PET-OMAD-S (machine-learned potential) predicts that Ga3AlY2La2 in P-4m2 has a polycrystalline shear modulus in the Voigt-Reuss-Hill approximation of 22.88 GPa, an aggregate Young's modulus Y (VRH) of 61.04 GPa, a maximum zone-centre phonon frequency ω_max of the modelled cell of 228.3 cm⁻¹, a mixing energy relative to LaYAl2 and LaYGa2 in the Fm-3m structure of 3.196 meV per atom, a VRH Poisson's ratio of 0.334 and an aggregate compressional wave velocity VP of 3.902 km/s. PET-OMAD-S (machine-learned potential) gives HfGeTe in P4/nmm a polycrystalline shear modulus in the Voigt-Reuss-Hill approximation of 56.97 GPa, an aggregate Young's modulus Y (VRH) of 143.2 GPa, an elastic stiffness constant C11 of 154.1 GPa, an elastic stiffness constant C12 of 76.55 GPa, an elastic stiffness constant C13 of 71.08 GPa and an elastic stiffness constant C33 of 140.5 GPa. PET-OMat-S (machine-learned potential) predicts that ZrPt2Ag in P4/mmm has a polycrystalline shear modulus in the Voigt-Reuss-Hill approximation of 53.03 GPa, an aggregate Young's modulus Y (VRH) of 143.5 GPa, an elastic stiffness constant C11 of 204.0 GPa, an elastic stiffness constant C12 of 171.8 GPa, an elastic stiffness constant C13 of 103.7 GPa and an elastic stiffness constant C33 of 302.2 GPa. MACE-MPA-0 (machine-learned potential) gives ScNaS2 in P3m1 a polycrystalline shear modulus in the Voigt-Reuss-Hill approximation of 27.45 GPa, an aggregate Young's modulus Y (VRH) of 69.05 GPa, an elastic stiffness constant C11 of 105.1 GPa, an elastic stiffness constant C12 of 28.78 GPa, an elastic stiffness constant C13 of 20.05 GPa and an elastic stiffness constant C33 of 83.94 GPa. PET-MAD-S 1.6 (machine-learned potential) gives BaCaPt2N2 in P-4m2 a polycrystalline shear modulus in the Voigt-Reuss-Hill approximation of 42.51 GPa, an aggregate Young's modulus Y (VRH) of 112.6 GPa, an elastic stiffness constant C11 of 284.8 GPa, an elastic stiffness constant C12 of 83.04 GPa, an elastic stiffness constant C13 of 53.50 GPa and an elastic stiffness constant C33 of 115.8 GPa. MACE-MPA-0 (machine-learned potential) gives Zr3Ti3CN2 in P31m (1 + 1 superlattice) a polycrystalline shear modulus in the Voigt-Reuss-Hill approximation of 56.35 GPa, an aggregate Young's modulus Y (VRH) of 149.1 GPa, a maximum zone-centre phonon frequency ω_max of the modelled cell of 479.1 cm⁻¹, a VRH Poisson's ratio of 0.323, an aggregate compressional wave velocity VP of 6.107 km/s and an isotropic aggregate VS of 3.124 km/s. DFT-PBEsol predicts that In2ScLuN4 in Cmmm has a polycrystalline shear modulus in the Voigt-Reuss-Hill approximation of 118.7 GPa, an aggregate Young's modulus Y (VRH) of 293.5 GPa, a VRH Poisson's ratio of 0.236, an aggregate compressional wave velocity VP of 6.372 km/s and an isotropic aggregate VS of 3.743 km/s. PET-OMAD-S (machine-learned potential) gives PdInCl6 in P-1 a polycrystalline shear modulus in the Voigt-Reuss-Hill approximation of 15.90 GPa, an aggregate Young's modulus Y (VRH) of 40.19 GPa, a VRH Poisson's ratio of 0.264, an aggregate compressional wave velocity VP of 3.525 km/s, an isotropic aggregate VS of 1.997 km/s and a Debye temperature from elastic constants of 233.9 K. MACE-MPA-0 (machine-learned potential) predicts that Al2PtFe in P4/mmm has a polycrystalline shear modulus in the Voigt-Reuss-Hill approximation of 86.28 GPa, an aggregate Young's modulus Y (VRH) of 228.9 GPa, an elastic stiffness constant C11 of 271.2 GPa, an elastic stiffness constant C12 of 183.0 GPa, an elastic stiffness constant C13 of 182.5 GPa and an elastic stiffness constant C33 of 352.2 GPa. MACE-MPA-0 (machine-learned potential) gives Hf5TeSe7 in Cm a polycrystalline shear modulus in the Voigt-Reuss-Hill approximation of 32.81 GPa, an aggregate Young's modulus Y (VRH) of 81.80 GPa, a maximum zone-centre phonon frequency ω_max of the modelled cell of 206.3 cm⁻¹, a mixing energy relative to Hf5Te8 and Hf5Se8 in the C2/m structure of 8.383 meV per atom, a VRH Poisson's ratio of 0.247 and an aggregate compressional wave velocity VP of 3.432 km/s. PET-OMat-S (machine-learned potential) predicts that OsAs4 in C2221 has a polycrystalline shear modulus in the Voigt-Reuss-Hill approximation of 60.31 GPa, an aggregate Young's modulus Y (VRH) of 153.5 GPa, a VRH Poisson's ratio of 0.272, an aggregate compressional wave velocity VP of 4.827 km/s, an isotropic aggregate VS of 2.700 km/s and a Debye temperature from elastic constants of 331.5 K. PET-OMat-S (machine-learned potential) predicts that CaBeO2 in I-42d has a polycrystalline shear modulus in the Voigt-Reuss-Hill approximation of 39.39 GPa, an aggregate Young's modulus Y (VRH) of 106.3 GPa, an elastic stiffness constant C11 of 279.0 GPa, an elastic stiffness constant C12 of 86.92 GPa, an elastic stiffness constant C13 of 95.34 GPa and an elastic stiffness constant C33 of 99.66 GPa. DFT-r2SCAN predicts that CuLi2Sr in Cmcm has a polycrystalline shear modulus in the Voigt-Reuss-Hill approximation of 12.44 GPa, an aggregate Young's modulus Y (VRH) of 31.40 GPa, a VRH Poisson's ratio of 0.262, an aggregate compressional wave velocity VP of 3.705 km/s, an isotropic aggregate VS of 2.106 km/s and a Debye temperature from elastic constants of 240.2 K. PET-OMat-S (machine-learned potential) predicts that CuCo7Ta3W in P3m1 has a polycrystalline shear modulus in the Voigt-Reuss-Hill approximation of 87.33 GPa, an aggregate Young's modulus Y (VRH) of 231.2 GPa, an elastic stiffness constant C11 of 370.3 GPa, an elastic stiffness constant C12 of 141.8 GPa, an elastic stiffness constant C13 of 146.2 GPa and an elastic stiffness constant C33 of 359.9 GPa. MACE-MPA-0 (machine-learned potential) predicts that FePtCu2 in I-4m2 has a polycrystalline shear modulus in the Voigt-Reuss-Hill approximation of 62.88 GPa, an aggregate Young's modulus Y (VRH) of 168.8 GPa, an elastic stiffness constant C11 of 228.5 GPa, an elastic stiffness constant C12 of 145.6 GPa, an elastic stiffness constant C13 of 158.5 GPa and an elastic stiffness constant C33 of 222.7 GPa. PET-MAD-S 1.6+D3(BJ) (machine-learned potential) predicts that PtS2Cl2 in C2/m has a polycrystalline shear modulus in the Voigt-Reuss-Hill approximation of 21.28 GPa, an aggregate Young's modulus Y (VRH) of 52.96 GPa and a VRH Poisson's ratio of 0.244.